First-principles data

Q: What does r2SCAN meta-GGA give for monoclinic Ni6Ir [C2/m]?
A: The unit cell volume (14 atoms) is 156.4 Å³ and the volume per atom is 11.17 Å³.